First-principles data

With the study of a defect (r2SCAN, against HSE06's band edges), we obtain for an interstitial Pd atom in HfO2 (Pca21) a defect formation energy E_f (EF at midgap, most favorable chemical potentials) of 5.48 eV and an interstitial formation energy at mid-gap (elemental reference) of 5.48 eV.
Calculations on TiS3 (Cmcm) with revTPSS (remark: doubtful: it includes the strain energy of another functional's geometry) yield an E_form of -1.04 eV/atom.
With r²SCAN, we obtain for the (211) facet of Sc4Ir7Si6 (Im-3m) (outermost layer half a layer of Sc, subsurface Si) a Sc surface-atom displacement along the outward normal, referenced to the slab center of -0.25 Å.
With r2SCAN+rVV10, we obtain for CaF2(110) covered by KZnF3(110) a work of separation per unit area of 0.790 J m⁻², a shortest film–substrate distance of 2.25 Å and an interface dipole (ID) of 1.87 eV.
Calculations on Ge2STe3 (Cm) (+1.6% biaxial strain parallel to (001)) with r2SCAN+D3(BJ) (remark: doubtful: a label or description may not fit the structure that was computed) yield a lowest zone-centre optic mode frequency (negative when imaginary) of 46.25 cm^-1.
With r2SCAN+rVV10 with HSE06 band edges, we obtain for B4C(010) contacted by Nb(110) (remark: this method failed a lab check: a barrier's change between two metals on one substrate) an n-type SBH of 2.21 eV and a p-type SBH of 1.57 eV.
Calculations on Mg2Zn4Ga3 (P-1) with r²SCAN yield an E_form of -0.05 eV/atom.
Calculations on Ag5MnCl12 (C2/m) with r2SCAN+rVV10 yield a spin polarisation at the Fermi level of -72 %.
With r2SCAN+rVV10's gap plus its shift to 300 K, by PBEsol's harmonic phonons, and in part a learned potential's expansion of a structure that it relaxed and DFT didn't, we obtain for K3NaSn3Se8 (P4/nbm) (structure from r2SCAN with the rVV10 vdW correction) a calculated bandgap energy of 1.53 eV. Experiment gives K3NaSn3Se8 (tetragonal) a band gap of 2.2 eV.
With r²SCAN, we obtain for BaSn2O3 (Pnna) an electron occupation of the 5p subshell per barium atom of 5.9, a centroid of the occupied Ba 5p PDOS (E_VBM = 0) of -12.64 eV, an electron occupation of the 5s subshell per tin atom of 1.4, a centroid of the occupied Sn 5s PDOS (E_VBM = 0) of -5.41 eV, an electron occupation of the 5p subshell per tin atom of 1.4 and a centroid of the occupied Sn 5p PDOS (E_VBM = 0) of -3.46 eV.
With r²SCAN, we obtain for Sc6Co2As (Immm) a net magnetization of 0.00 Bohr magnetons per atom.
Calculations on a C dopant on a P site in Mg3Si6P8 (P4332) (Wyckoff position 8c at (0.35, 0.35, 0.35), growth conditions giving the defect its lowest formation energy) with r2SCAN with HSE06 band edges yield a formation energy ΔEf with the Fermi level at the center of the bandgap of 2.31 eV.
Calculations on Ti6C2O (P42/mnm) with r²SCAN yield an incompressibility of 196 GPa.
Calculations on Zr2TiGa (P4/mmm) with PBEsol yield a lowest zone-centre optic mode frequency (negative when imaginary) of 151.4 cm^-1, a 300 K lattice-scattering resistivity in the basal plane of 32.96 uOhm cm, a phonon-limited electrical resistivity ρc at 300 K of 39.62 uOhm cm, an electron-phonon coupling parameter of 0.455 and a mean free path of electrons at 300 K of 3.836 nm.
Calculations on In5Ga4Sn2 (C2/m) with r²SCAN yield an ε1 at 633 nm of -38 and an imaginary part of the dielectric function at 633 nm of 28.
Calculations on the (11-20) surface of NaGeP (P63mc) (3.6 Å film) with r2SCAN+rVV10 yield a surface formation energy of 0.64 J m⁻².
With r²SCAN, we obtain for Sc2As (I4/mmm) an average volume per atom of 19.9 Å^3/atom.
Calculations on KAu(SO4)2 (C2/c) with r²SCAN yield an electron polaron coupling constant α of 8.51, a Fröhlich coupling constant α for holes of 7.09 and an effective longitudinal optical phonon frequency of 44 meV.
With r2SCAN+rVV10 with HSE06 band edges, we obtain for a C dopant on a N site in SrCa2BiN (P4/mmm) (optimal growth conditions for forming the defect) a defect formation energy at the valence band maximum (q = +1) of 1.50 eV, a defect formation energy at the valence band maximum (q = 0) of 1.44 eV and a defect formation energy at the valence band maximum (q = -1) of 2.26 eV.
With HSE06, we obtain for Ga on Si's site in alpha-quartz SiO2 (P3221) (remark: further charges may be stable) an emission FWHM at 300 K for electron capture in charge state 0 of 0.88 eV.
With r²SCAN, we obtain for MgPd3Sn2 (C2/m) a resistivity × MFP, worst axis of 32.3 ×10⁻¹⁶ Ω m².
With r²SCAN, we obtain for K3Tl(IO3)6 (P-1) an electron occupation of the 3p subshell per potassium atom of 6.0, a centroid of the occupied K 3p PDOS (E_VBM = 0) of -10.93 eV, an electron occupation of the 6s subshell per thallium atom of 0.8, a centroid of the occupied Tl 6s PDOS (E_VBM = 0) of -5.48 eV, an electron occupation of the 6p subshell per thallium atom of 0.8 and a centroid of the occupied Tl 6p PDOS (E_VBM = 0) of -3.69 eV.
Calculations on BeInF5 (C2/c) with r²SCAN yield a convex hull distance ΔE_hull of 12 meV/atom, an atomisation energy per atom of 4.60 eV/atom and a density of 3.85 g/cm^3.
Calculations on C18H20Au2N8 (P-1) with r2SCAN+rVV10 yield an electron DOS effective mass of 4.4 mₑ, a conduction band effective density of states Nc at 300 K of 2.4e+20 per cm³, a ΔE to next CB of 0.85 eV, a mh of 10 mₑ, a mdh* of 10 mₑ and a Nv at 300 K of 8.1e+20 per cm³.
Calculations on Cr2Si (I4/mcm) with r²SCAN yield an average volume per atom of 13.3 Å^3/atom.
Calculations on Ti7Sn3O20 (Cmmm) with r2SCAN shifted to the HSE06 gap yield a static refractive index n(0) of 2.28, a high-frequency relative permittivity of 5.18, a refractive index at a wavelength of 589 nm of 2.37, a zero-frequency electronic birefringence Δn(0) of 0.147, a birefringence (λ = 589 nm) of 0.154 and an Abbe number (νd) of 19.
Calculations on a neutral O monovacancy in brownmillerite Ca2MnAlO5 (8c site (0.01, 0.75, 0.24), under O-rich conditions) with r2SCAN+U yield an energy of formation of 3.58 eV.
Calculations on VCrB2 (Amm2) (superlattice, 3/3 stacking) with BEEF-vdW (remark: doubtful: it includes the strain energy of another functional's geometry) yield an E_form of -0.68 eV/atom.
With r2SCAN+rVV10, we obtain for Ba3Ca2Bi3 (P63/mcm) a modulus of rigidity (G) of 18 GPa and a Young's modulus (Y) of 45 GPa.
Calculations on Nb3Mo3CuAl (Pmm2) with r²SCAN yield an average volume per atom of 15.9 Å^3/atom.
With r²SCAN, we obtain for Sc7Ga3N2 (Cmmm) a scandium 3d density of states at the Fermi energy per eV per scandium atom of 0.61, a gallium 4s density of states at the Fermi energy per eV per gallium atom of 0.011, a gallium 4p density of states at the Fermi energy per eV per gallium atom of 0.14 and a nitrogen 2p density of states at the Fermi energy per eV per nitrogen atom of 0.017.
Calculations on Ta9VO25 (I-4) with G0W0@r2SCAN yield an electron energy at the onset of rapid impact ionization from G0W0 of 9.3 eV, a calculated G₀W₀ QP energy gap taken as input to the ionization rates of 4.44 eV, a hole energy at the onset of rapid impact ionization from G₀W₀ of 16.3 eV and a G0W0 electron lifetime at 15 eV above the CBM of 1.37 fs.